Simulation summary

formula; space group; theory; average electron effective mass [mₑ]
triclinic CaPdO(AsO4); P-1, no. 2; r2SCAN; 0.71